crystal & space group & functional & conventional cell volume [Å³] & number of formula units Z \\
\hline
Co6MgP4 & P-6m2 & r²SCAN & 122.1 & 1 \\